Simulation summary

We ran HSE on substitutional Ni on the Si site in SiO2 glass (remark: this method failed its lab check; a learned potential made the glass; HSE06 spreads holes too much in silica) and found that its CTL standard deviation across sites, (0/-1), relative to E_VBM is 0.13 eV and its CTL standard deviation across sites, (-1/-2), relative to E_VBM is 0.08 eV.